Calculations on orthorhombic Ru2CuAl3 [Cmmm] (at 7.5 GPa) with DFT-PBEsol yield a lowest Γ-point phonon frequency excluding acoustic modes (imaginary reported as negative) of 142.8 cm-1. With hybrid DFT (HSE06), we obtain for orthorhombic SrIrZn [Imma] a calculated band gap E_g of 0.0 eV.